crystal  space group  theory  calculated fundamental gap including spin–orbit effects [eV]
Au1 Mn1 Ni1  Cmcm  r2SCAN meta-GGA  0.00
Hg1 K3 O1  P21/m  HSE06 hybrid DFT  0.00
Bi1 Pt8 Sr3  R3m  r2SCAN meta-GGA  0.00
Al2 Cu1 Ir2 Mg1 Ti2  P-4m2  r2SCAN meta-GGA  0.00